r²SCAN+rVV10 predicts that the Ta (110)–LaAlO$_3$ (10$\bar{1}$0) interface (remark: the interface didn't stay intact; this method failed a lab check: a work of adhesion's change between two substrates) has a separation work of 1.92 J m-2, a min(W$_{sep}$, 2γ_metal) of 1.92 J m-2 and an equilibrium wetting angle θ$_{eq}$ of 109 deg.
HSE06 gives KSmTe$_2$ in R$\bar{3}$m, No. 166 an electrical conductivity per relaxation time σ/τ of the undoped material at 900 K of 0.00011 ×10¹⁸ per Ω m s.
r2SCAN predicts that Ir5Sn6Bi in I4mm has a real part of the relative permittivity at 633 nm of 11 and a dielectric loss factor ε″ at 633 nm wavelength of 23.
r²SCAN+rVV10 shifted to the HSE06 gap gives Cs3KCd2Br8 in P-3m1 an ordinary-ray index of refraction at a wavelength of 589 nm of 1.71 and an index of refraction along c at a wavelength of 589 nm of 1.77.
r2SCAN gives La$_2$CrGa$_6$ in Fm$\bar{3}$m, No. 225 a density of states at the Fermi level of 0.38 per eV per atom.
optB88-vdW predicts that Mn$_5$Ga in Cmmm, No. 65 has a magnetic moment per atom of 0.57 μB per atom.
r²SCAN and r²SCAN+rVV10 gives Pb$_2$Bi$_2$Se$_5$ in P$\bar{3}$m1, No. 164 a maximum polar LO phonon wavenumber of 172 cm⁻¹.
r2SCAN predicts that the (0001) face of Cr$_5$Ga in P$\bar{3}$m1, No. 164 (slab: large) has a DFT-r2SCAN adsorption energy of atomic hydrogen of -0.23 eV, an OH adsorption energy using the regularized-restored SCAN (r²SCAN) functional of -1.294 eV and a r2SCAN adsorption energy of H relative to that of OH of 1.07 eV.
r2SCAN predicts that perovskite sodium magnesium fluoride in Pnma, No. 62 has a magnetic moment per atom of 0.00 μB per atom.
HSE06 gives K$_3$Cr(CO$_3$)(PO$_4$) in P2$_1$/m, No. 11 a largest absolute integrated magnetization in any Cr atomic sphere of 3.13 Bohr magnetons.
r2SCAN gives EuPdGa$_3$ in Cmcm, No. 63 a volume of 19.4 Å^3/atom.
SevenNet-0+D3(BJ) (machine-learned potential) predicts that YSeCl in Pmmn, No. 59 has a softest optical mode frequency at q = 0 (negative if unstable) of 53.57 cm⁻¹.
HSE06+SOC predicts that p-type carriers in TaRhSn in F$\bar{4}$3m, No. 216 has a peak τ-scaled power factor σS²/τ at 300 K of 27 ×10¹⁰ W/(m K² s), a peak τ-scaled power factor σS²/τ at 600 K of 86 ×10¹⁰ W/(m K² s) and a peak τ-scaled power factor σS²/τ at 900 K of 130 ×10¹⁰ W/(m K² s).
r²SCAN+U predicts that Fe$_7$(AsO$_4$)$_6$ in P$\bar{1}$, No. 2 has a modulus of elasticity in shear of 46.9 GPa, a Young's modulus of 122 GPa, a Poisson coefficient of 0.30, a crystallographic density D$_x$ of 4.48 g/cc, a bulk modulus of elasticity of 99.3 GPa and a universal anisotropy index A^U of 0.31.
MACE-MPA-0 (machine-learned potential) predicts that ordered KIn$_{0.5}$Ga$_{0.5}$S$_2$ in Pc, No. 7 has a Hill-averaged shear modulus G$_H$ of 13.56 GPa, a VRH-averaged elastic modulus E of 34.64 GPa, a highest phonon frequency at q = 0 for the cell used in the calculation of 360.0 cm⁻¹, an alloy formation enthalpy from the Pna21 parent compounds KInS$_2$ and KGaS$_2$ of -1.138 meV atom⁻¹, a ν$_{VRH}$ of 0.278 and a polycrystalline longitudinal sound velocity of 3.914 km s⁻¹.
N12-SX predicts that Cs$_4$TlCl$_5$ in I4, No. 79 (-1.2% axial strain in the [100] direction) has a calculated E$_g$ of 5.24 eV.